Computed values

Ag2 Al1 Ga8 (C2/m, no. 12) was studied in r²SCAN, where its absorption cross section per particle volume (C_abs/V) for a small sphere immersed in water, 400 to 700 nm equals 7.3 μm²/μm³ and its absorption cross section per particle volume (C_abs/V) for a small sphere immersed in water, 700 to 1350 nm equals 2.7 μm²/μm³.